Simulation summary

Calculations on the ruthenium iridium silicide RuIrSi2 (P4/mmm, no. 123) with PET-OMat-S (machine-learned potential) yield a heat of formation of -0.44 eV atom⁻¹. Calculations on CsTaI6 (R-3) with rev-vdW-DF2 yield a heat of formation of -0.74 eV atom⁻¹.